Calculated properties

1. monoclinic C7H5P [Pc]: r2SCAN meta-GGA hole mass (harmonic mean over directions) 3.241 m_e
2. orthorhombic TaRhAu [Imm2]: r2SCAN meta-GGA volume 16.2 Å³/atom
3. triclinic ZnIn2TeSe3 [P1]: r²SCAN and r²SCAN+rVV10 (remark: signs depend on the cell's orientation) Pockels coefficient (r53) -0.25 pm/V, Pockels coefficient (r62) 0.24 pm/V, Pockels coefficient (r21) 0.20 pm/V, Pockels coefficient (r12) -0.15 pm/V, Pockels coefficient (r61) -0.05 pm/V, Pockels coefficient (r42) -0.04 pm/V
4. monoclinic Ca2Au7Zn2 [C2/m]: r2SCAN meta-GGA states at the Fermi level 0.34 per eV per atom